| Crystal | Symmetry | Method | Result |
|---|---|---|---|
| CaSn4Te5 | I4/mmm | r²SCAN+rVV10 | volume of the unit cell (20 atoms) 638.4 Å³ |
| HfNiGa2 | Cmcm | DFT-HSE06 | volume of the unit cell (16 atoms) 241.9 Å³ |
| GdCrO3 | Pnma | PBE+U | volume of the unit cell 230.6 Å³; number of atoms in the cell 20 |
| BaFe$_{2}$O$_{6}$Ti | R3 | rigid-ion Morse (force field) | volume of the unit cell (hexagonal axes, 30 atoms) 356.1 Å³; volume per atom 11.87 Å³ |
| CuIr$_{3}$Rh$_{12}$ | P4/mmm | DFT-r2SCAN | volume of the unit cell 219.4 Å³; number of formula units Z 1 |
| wurtzite CdSe | P63mc | PET-OMAD-S (machine-learned potential) | volume of the unit cell (4 atoms) 112.6 Å³ |
| Ag$_{2}$MgPd$_{5}$ | I4/mmm | DFT-PBEsol | volume of the unit cell 243.2 Å³; number of formula units Z 2; volume per atom 15.20 Å³ |
| InNb$_{5}$SbTa | Pmm2 | DFT-r2SCAN | volume of the unit cell (Z = 1) 148.5 Å³ |
| Cr$_{2}$FeS$_{4}$ | C2/m | SevenNet-0 (machine-learned potential) | volume of the unit cell (14 atoms) 193.6 Å³ |
| Ag5In2 | C2/c | DFT-r2SCAN | volume of the unit cell 527.2 Å³; number of atoms in the cell 28 |
| As$_{3}$SbSi$_{2}$Zn$_{2}$ | C2 | DFT-r2SCAN | volume of the unit cell (16 atoms) 365.9 Å³ |
| FeMoO4 | Cmcm | DFT-PBEsol | volume of the unit cell (Z = 4) 303.3 Å³ |